DFT results

At the r2SCAN level, VFe9Al2 in P4/mmm shows a plasma frequency of 3.19 eV, a rms Fermi velocity of 3.35 ×10⁵ m/s, a resistivity times mean free path of 19.2 ×10⁻¹⁶ Ω m², a lowest plasma frequency of 2.72 eV, a highest plasma frequency of 3.40 eV and a resistivity times mean free path along best axis of 17.0 ×10⁻¹⁶ Ω m².

At the r2SCAN level, NiSnP in P21/c shows a plasma frequency of 2.08 eV, a rms Fermi velocity of 4.31 ×10⁵ m/s, a resistivity times mean free path of 53.5 ×10⁻¹⁶ Ω m², a lowest plasma frequency of 1.63 eV, a highest plasma frequency of 2.67 eV and a resistivity times mean free path along best axis of 34.6 ×10⁻¹⁶ Ω m².

At the r2SCAN level, PdPtCuAu in P4mm shows a plasma frequency of 6.04 eV, a rms Fermi velocity of 6.15 ×10⁵ m/s, a resistivity times mean free path of 8.85 ×10⁻¹⁶ Ω m², a lowest plasma frequency of 5.23 eV, a highest plasma frequency of 6.40 eV and a resistivity times mean free path along best axis of 7.64 ×10⁻¹⁶ Ω m².

At the r2SCAN level, Ti6RhSb2 in P-62m shows a plasma frequency of 3.07 eV, a rms Fermi velocity of 3.00 ×10⁵ m/s, a resistivity times mean free path of 16.0 ×10⁻¹⁶ Ω m², a lowest plasma frequency of 1.68 eV, a highest plasma frequency of 4.76 eV and a resistivity times mean free path along best axis of 6.91 ×10⁻¹⁶ Ω m².

According to r2SCAN, CrU2S6 in P21/c has a plasma frequency of 0.82 eV, a rms Fermi velocity of 1.21 ×10⁵ m/s, a resistivity times mean free path of 101 ×10⁻¹⁶ Ω m², a lowest plasma frequency of 0.43 eV, a highest plasma frequency of 1.06 eV and a resistivity times mean free path along best axis of 58.1 ×10⁻¹⁶ Ω m².

At the r2SCAN level, Zr2MnPt in P4/mmm shows a plasma frequency of 4.02 eV, a rms Fermi velocity of 3.87 ×10⁵ m/s, a resistivity times mean free path of 12.9 ×10⁻¹⁶ Ω m², a lowest plasma frequency of 1.89 eV, a highest plasma frequency of 4.74 eV and a resistivity times mean free path along best axis of 9.45 ×10⁻¹⁶ Ω m².

According to r2SCAN, LaIrCuGa2 in P4/nmm has a plasma frequency of 4.36 eV, a rms Fermi velocity of 5.28 ×10⁵ m/s, a resistivity times mean free path of 14.9 ×10⁻¹⁶ Ω m², a lowest plasma frequency of 4.00 eV, a highest plasma frequency of 4.53 eV and a resistivity times mean free path along best axis of 13.9 ×10⁻¹⁶ Ω m².

According to r2SCAN, PuPt3 in Pm-3m has a plasma frequency of 3.50 eV, a rms Fermi velocity of 2.62 ×10⁵ m/s, a resistivity times mean free path of 17.1 ×10⁻¹⁶ Ω m² and a spin polarisation of current of -36 %.

According to r2SCAN, MgCoNiAl in F-43m has a plasma frequency of 4.41 eV, a rms Fermi velocity of 5.75 ×10⁵ m/s and a resistivity times mean free path of 15.1 ×10⁻¹⁶ Ω m².

According to r2SCAN, TiCo3Al2 in Cmmm has a plasma frequency of 3.68 eV, a rms Fermi velocity of 4.78 ×10⁵ m/s, a resistivity times mean free path of 17.8 ×10⁻¹⁶ Ω m², a lowest plasma frequency of 1.23 eV, a highest plasma frequency of 4.44 eV and a resistivity times mean free path along best axis of 12.3 ×10⁻¹⁶ Ω m².

At the r2SCAN level, DyAuAl in Pnma shows a plasma frequency of 3.52 eV, a rms Fermi velocity of 4.36 ×10⁵ m/s, a resistivity times mean free path of 18.7 ×10⁻¹⁶ Ω m², a lowest plasma frequency of 2.67 eV, a highest plasma frequency of 4.56 eV and a resistivity times mean free path along best axis of 10.9 ×10⁻¹⁶ Ω m².

At the r2SCAN level, Ba2RhPd3As4 in P-4m2 shows a plasma frequency of 4.05 eV, a rms Fermi velocity of 4.81 ×10⁵ m/s, a resistivity times mean free path of 15.7 ×10⁻¹⁶ Ω m², a lowest plasma frequency of 1.16 eV, a highest plasma frequency of 4.89 eV and a resistivity times mean free path along best axis of 10.9 ×10⁻¹⁶ Ω m².

At the r2SCAN level, Ca5PdAg2 in Pbam shows a plasma frequency of 3.14 eV, a rms Fermi velocity of 4.51 ×10⁵ m/s, a resistivity times mean free path of 23.6 ×10⁻¹⁶ Ω m², a lowest plasma frequency of 2.54 eV, a highest plasma frequency of 3.42 eV and a resistivity times mean free path along best axis of 20.3 ×10⁻¹⁶ Ω m².

At the r2SCAN level, Mo2Rh3Pt3 in Pm shows a plasma frequency of 3.38 eV, a rms Fermi velocity of 2.21 ×10⁵ m/s, a resistivity times mean free path of 11.2 ×10⁻¹⁶ Ω m², a lowest plasma frequency of 3.04 eV, a highest plasma frequency of 3.60 eV and a resistivity times mean free path along best axis of 10.4 ×10⁻¹⁶ Ω m².

At the r2SCAN level, AgAu15In4 in P4/mmm shows a plasma frequency of 7.43 eV, a rms Fermi velocity of 11.2 ×10⁵ m/s, a resistivity times mean free path of 10.3 ×10⁻¹⁶ Ω m², a lowest plasma frequency of 7.01 eV, a highest plasma frequency of 7.63 eV and a resistivity times mean free path along best axis of 9.74 ×10⁻¹⁶ Ω m².

At the r2SCAN level, PrFe2Si2 in I4/mmm shows a plasma frequency of 3.87 eV, a rms Fermi velocity of 5.81 ×10⁵ m/s, a resistivity times mean free path of 21.5 ×10⁻¹⁶ Ω m², a lowest plasma frequency of 3.52 eV, a highest plasma frequency of 4.48 eV and a resistivity times mean free path along best axis of 18.2 ×10⁻¹⁶ Ω m².

At the r²SCAN+rVV10 level, CoTaTe2 in P21/c shows a plasma frequency of 0.62 eV, a rms Fermi velocity of 1.38 ×10⁵ m/s, a resistivity times mean free path of 191 ×10⁻¹⁶ Ω m², a lowest plasma frequency of 0.56 eV, a highest plasma frequency of 0.65 eV and a resistivity times mean free path along best axis of 173 ×10⁻¹⁶ Ω m².

At the r²SCAN+rVV10 level, Co3IrSe8 in C2/m shows a plasma frequency of 3.50 eV, a rms Fermi velocity of 3.64 ×10⁵ m/s, a resistivity times mean free path of 16.1 ×10⁻¹⁶ Ω m², a lowest plasma frequency of 2.71 eV, a highest plasma frequency of 3.93 eV and a resistivity times mean free path along best axis of 12.7 ×10⁻¹⁶ Ω m².

According to r2SCAN, Au5Zn2Al3 in P-1 has a plasma frequency of 4.93 eV, a rms Fermi velocity of 7.59 ×10⁵ m/s, a resistivity times mean free path of 16.4 ×10⁻¹⁶ Ω m², a lowest plasma frequency of 4.59 eV, a highest plasma frequency of 5.32 eV and a resistivity times mean free path along best axis of 14.5 ×10⁻¹⁶ Ω m².

At the r2SCAN level, AgAu6 in R-3 shows a plasma frequency of 8.28 eV, a rms Fermi velocity of 13.0 ×10⁵ m/s, a resistivity times mean free path of 9.69 ×10⁻¹⁶ Ω m², a lowest plasma frequency of 7.97 eV, a highest plasma frequency of 8.85 eV and a resistivity times mean free path along best axis of 8.24 ×10⁻¹⁶ Ω m².

At the r2SCAN level, La2Rh2Cu in Immm shows a plasma frequency of 3.89 eV, a rms Fermi velocity of 4.58 ×10⁵ m/s, a resistivity times mean free path of 15.8 ×10⁻¹⁶ Ω m², a lowest plasma frequency of 3.21 eV, a highest plasma frequency of 4.46 eV and a resistivity times mean free path along best axis of 12.2 ×10⁻¹⁶ Ω m².

According to r2SCAN, SrPd2Ag2Al in Cmmm has a plasma frequency of 5.56 eV, a rms Fermi velocity of 7.56 ×10⁵ m/s, a resistivity times mean free path of 13.0 ×10⁻¹⁶ Ω m², a lowest plasma frequency of 4.48 eV, a highest plasma frequency of 6.24 eV and a resistivity times mean free path along best axis of 10.8 ×10⁻¹⁶ Ω m².

According to r²SCAN+rVV10, Rb2Cu2ZrSe4 in C2/m has a plasma frequency of 0.43 eV, a rms Fermi velocity of 1.76 ×10⁵ m/s, a resistivity times mean free path of 514 ×10⁻¹⁶ Ω m², a lowest plasma frequency of 0.25 eV, a highest plasma frequency of 0.64 eV and a resistivity times mean free path along best axis of 257 ×10⁻¹⁶ Ω m².

At the r²SCAN+rVV10 level, Ra3Nb2S7 in I4/mmm shows a plasma frequency of 2.94 eV, a rms Fermi velocity of 6.16 ×10⁵ m/s, a resistivity times mean free path of 35.6 ×10⁻¹⁶ Ω m², a lowest plasma frequency of 0.28 eV, a highest plasma frequency of 3.59 eV and a resistivity times mean free path along best axis of 23.8 ×10⁻¹⁶ Ω m².

At the r2SCAN level, Nb2MnFe in Fm-3m shows a plasma frequency of 4.00 eV, a rms Fermi velocity of 3.74 ×10⁵ m/s and a resistivity times mean free path of 13.0 ×10⁻¹⁶ Ω m².

At the r2SCAN level, Ca2AuGe in P4/mmm shows a plasma frequency of 4.47 eV, a rms Fermi velocity of 6.61 ×10⁵ m/s, a resistivity times mean free path of 18.0 ×10⁻¹⁶ Ω m², a lowest plasma frequency of 3.43 eV, a highest plasma frequency of 6.03 eV and a resistivity times mean free path along best axis of 11.8 ×10⁻¹⁶ Ω m².

At the r²SCAN+rVV10 level, Ca3P in Pnma shows a plasma frequency of 1.07 eV, a rms Fermi velocity of 2.21 ×10⁵ m/s, a resistivity times mean free path of 101 ×10⁻¹⁶ Ω m², a lowest plasma frequency of 0.71 eV, a highest plasma frequency of 1.41 eV and a resistivity times mean free path along best axis of 63.5 ×10⁻¹⁶ Ω m².

According to r2SCAN, YPt4Ga2Al in R-3m has a plasma frequency of 5.11 eV, a rms Fermi velocity of 8.84 ×10⁵ m/s, a resistivity times mean free path of 17.4 ×10⁻¹⁶ Ω m², a lowest plasma frequency of 3.65 eV, a highest plasma frequency of 5.70 eV and a resistivity times mean free path along best axis of 13.8 ×10⁻¹⁶ Ω m².

According to r2SCAN, HfNb3C2As2 in P3m1 has a plasma frequency of 3.86 eV, a rms Fermi velocity of 5.84 ×10⁵ m/s, a resistivity times mean free path of 20.0 ×10⁻¹⁶ Ω m², a lowest plasma frequency of 3.82 eV, a highest plasma frequency of 3.94 eV and a resistivity times mean free path along best axis of 19.0 ×10⁻¹⁶ Ω m².

According to r2SCAN, MgZn3Sb3 in R-3 has a plasma frequency of 3.29 eV, a rms Fermi velocity of 5.84 ×10⁵ m/s, a resistivity times mean free path of 28.8 ×10⁻¹⁶ Ω m², a lowest plasma frequency of 2.54 eV, a highest plasma frequency of 3.60 eV and a resistivity times mean free path along best axis of 24.1 ×10⁻¹⁶ Ω m².

According to r2SCAN, Ca2Au3Sb in Fmmm has a plasma frequency of 3.42 eV, a rms Fermi velocity of 5.59 ×10⁵ m/s, a resistivity times mean free path of 26.5 ×10⁻¹⁶ Ω m², a lowest plasma frequency of 1.21 eV, a highest plasma frequency of 4.14 eV and a resistivity times mean free path along best axis of 17.2 ×10⁻¹⁶ Ω m².

According to r2SCAN, SrYAu in P4/nmm has a plasma frequency of 2.75 eV, a rms Fermi velocity of 2.73 ×10⁵ m/s, a resistivity times mean free path of 20.3 ×10⁻¹⁶ Ω m², a lowest plasma frequency of 1.83 eV, a highest plasma frequency of 3.11 eV and a resistivity times mean free path along best axis of 16.1 ×10⁻¹⁶ Ω m².